DFT results

crystal & space group & functional & remark & net moment [μB/atom] \\
\hline
YBC3 & Pbam & PBE & - & 0.0 \\
CaSnF6 & Fm-3m, No. 225 & PBE & - & 0.0 \\
DyRh3PtPb & R3m, No. 160 & r2SCAN & 4f moments left out & 0.0 \\
Co2(CO3)Br2 & C2, No. 5 & r2SCAN+rVV10 & - & 0.0 \\